DFT results

1. TiZr$_2$SSe$_5$ (space group No. 156): DFT (LDA) (remark: doubtful: it includes the strain energy of another functional's geometry) formation energy per atom -1.31 eV per atom